Calculated properties

According to r²SCAN with HSE06 band edges, S on N's site in BeCN2 [I-42d] has a number of unpaired electrons in the +1 charge state of 0.00, a number of unpaired electrons in the -1 charge state of 0.00, a number of unpaired electrons in the -2 charge state of 1 and a number of unpaired electrons in the -3 charge state of 0.00.